Simulation summary

Task: estimate the r2SCAN+rVV10 result for LiC5H3O4N2·H2O (P1).
Answer: nearest neighbours (O–H) 0.98 Å, nearest neighbours (N–H) 1.03 Å, nearest neighbours (C–H) 1.08 Å, nearest neighbours (C–O) 1.23 Å, nearest neighbours (C–C) 1.36 Å and nearest neighbours (Li–O) 1.88 Å

Task: estimate the r2SCAN+rVV10 result for Pu(IO3)4 (P42/n).
Answer: nearest neighbours (I–O) 1.80 Å and nearest neighbours (Pu–O) 2.32 Å

Task: estimate the r2SCAN+rVV10 result for Cs4Cr2S5 (P-1).
Answer: nearest neighbours (Cr–S) 2.21 Å and nearest neighbours (Cs–S) 3.30 Å

Q: What does r2SCAN give for TiNi9Al2 (P4/mmm)?
A: The nearest neighbours (Ni–Al) is 2.48 Å, the nearest neighbours (Ni–Ni) is 2.49 Å and the nearest neighbours (Ti–Ni) is 2.51 Å.

Task: estimate the r2SCAN result for Ca2Au3Sb (Fmmm).
Answer: nearest neighbours (Au–Sb) 2.70 Å, nearest neighbours (Au–Au) 2.71 Å and nearest neighbours (Ca–Au) 3.24 Å

Q: What does r2SCAN give for BaNiGa6 (P4/mmm)?
A: The nearest neighbours (Ni–Ga) is 2.52 Å, the nearest neighbours (Ga–Ga) is 2.56 Å and the nearest neighbours (Ba–Ga) is 3.34 Å.

Task: estimate the r2SCAN+U result for CeCr(PO4)2 (P-3).
Answer: nearest neighbours (P–O) 1.53 Å, nearest neighbours (Cr–O) 1.96 Å and nearest neighbours (Ce–O) 2.63 Å

Task: estimate the r2SCAN+U result for BaHo2CoO5 (Pnma).
Answer: nearest neighbours (Co–O) 2.00 Å, nearest neighbours (Ho–O) 2.29 Å and nearest neighbours (Ba–O) 2.70 Å

Task: estimate the r2SCAN result for SrPdTl2 (Cmcm).
Answer: nearest neighbours (Pd–Tl) 2.89 Å and nearest neighbours (Sr–Pd) 3.16 Å

Task: estimate the r2SCAN result for CaAg2US4 (Cm).
Answer: nearest neighbours (U–S) 2.65 Å, nearest neighbours (Ag–S) 2.73 Å and nearest neighbours (Ca–S) 2.73 Å

Q: What does r2SCAN give for Ni3In (I4/mmm)?
A: The nearest neighbours (Ni–In) is 2.58 Å and the nearest neighbours (Ni–Ni) is 2.58 Å.

Task: estimate the r2SCAN+rVV10 result for Sc7CBr12 (R3).
Answer: nearest neighbours (Sc–C) 2.26 Å and nearest neighbours (Sc–Br) 2.64 Å

Q: What does r2SCAN+U give for LaCuMgFeO6 (Pc)?
A: The nearest neighbours (Fe–O) is 1.81 Å, the nearest neighbours (Cu–O) is 1.82 Å, the nearest neighbours (Mg–O) is 2.07 Å and the nearest neighbours (La–O) is 2.32 Å.

Task: estimate the r2SCAN+U+rVV10 result for Tl3V2Br9 (P63/mmc).
Answer: nearest neighbours (V–Br) 2.46 Å and nearest neighbours (Tl–Br) 3.39 Å

Q: What does r2SCAN give for ordered Mg0.75Zn0.25In3 (P4/mmm)?
A: The nearest neighbours (In–In) is 3.19 Å, the nearest neighbours (Zn–In) is 3.19 Å and the nearest neighbours (Mg–In) is 3.25 Å.

Task: estimate the r2SCAN+U result for BaV13O18 (P1).
Answer: nearest neighbours (V–O) 1.96 Å and nearest neighbours (Ba–O) 2.94 Å

Task: estimate the r2SCAN result for Na2Au3Si2 (C2/m).
Answer: nearest neighbours (Si–Si) 2.42 Å, nearest neighbours (Au–Si) 2.46 Å and nearest neighbours (Na–Au) 2.94 Å

Q: What does r2SCAN+rVV10 give for BaLaRh (R-3m)?
A: The nearest neighbours (La–Rh) is 2.79 Å and the nearest neighbours (Ba–Rh) is 3.12 Å.

Q: What does r2SCAN give for RbYP4O12 (P21/c)?
A: The nearest neighbours (P–O) is 1.48 Å, the nearest neighbours (Y–O) is 2.28 Å and the nearest neighbours (Rb–O) is 2.90 Å.

Q: What does r2SCAN give for YCo2Si4 (Pnma)?
A: The nearest neighbours (Co–Si) is 2.29 Å and the nearest neighbours (Y–Si) is 2.77 Å.

Q: What does r2SCAN+U give for PbFeGe3O7(OH)2·H2O (P21/m)?
A: The nearest neighbours (O–H) is 0.98 Å, the nearest neighbours (Ge–O) is 1.74 Å, the nearest neighbours (Fe–O) is 2.05 Å and the nearest neighbours (Pb–O) is 2.50 Å.

Q: What does r2SCAN+rVV10 give for Na3Sr2EuSb2As (Amm2)?
A: The nearest neighbours (Na–As) is 3.01 Å, the nearest neighbours (Na–Sb) is 3.15 Å, the nearest neighbours (Eu–As) is 3.18 Å and the nearest neighbours (Sr–As) is 3.27 Å.

Q: What does r2SCAN give for Rb2GaTe3O12 (R-3m)?
A: The nearest neighbours (Te–O) is 1.87 Å, the nearest neighbours (Ga–O) is 1.96 Å and the nearest neighbours (Rb–O) is 3.02 Å.

Q: What does r2SCAN give for molybdenum dinitride (MoN2) (P-6m2)?
A: The nearest neighbours (N–N) is 1.39 Å and the nearest neighbours (Mo–N) is 2.09 Å.

Q: What does r2SCAN give for TaPd15Sn4 (P4/mmm)?
A: The nearest neighbours (Pd–Pd) is 2.74 Å, the nearest neighbours (Ta–Pd) is 2.74 Å and the nearest neighbours (Pd–Sn) is 2.78 Å.

Task: estimate the r2SCAN result for Ca6InSi2 (Immm).
Answer: nearest neighbours (Si–Si) 2.43 Å, nearest neighbours (Ca–Si) 3.01 Å and nearest neighbours (Ca–In) 3.32 Å

Q: What does r2SCAN+rVV10 give for RbZn2NpCl8 (R-3)?
A: The nearest neighbours (Zn–Cl) is 2.18 Å, the nearest neighbours (Np–Cl) is 2.75 Å and the nearest neighbours (Rb–Cl) is 3.62 Å.

Task: estimate the r2SCAN result for ordered Mg2Sn0.5Si0.5 (P4/mmm).
Answer: nearest neighbours (Mg–Si) 2.80 Å and nearest neighbours (Mg–Sn) 2.88 Å

Q: What does r2SCAN+rVV10 give for GaPSe4 (P-42c)?
A: The nearest neighbours (P–Se) is 2.24 Å and the nearest neighbours (Ga–Se) is 2.41 Å.

Q: What does r2SCAN+rVV10 give for lead selenide (PbSe) (P63mc)?
A: The nearest neighbours (Pb–Se) is 2.98 Å.

Q: What does r2SCAN+U give for Ca2ScMoO6 (C2/m)?
A: The nearest neighbours (Mo–O) is 1.91 Å, the nearest neighbours (Sc–O) is 2.07 Å and the nearest neighbours (Ca–O) is 2.36 Å.

Q: What does r2SCAN+U give for Pb2CoPoO6 (P-1)?
A: The nearest neighbours (Po–O) is 2.05 Å, the nearest neighbours (Co–O) is 2.07 Å and the nearest neighbours (Pb–O) is 2.56 Å.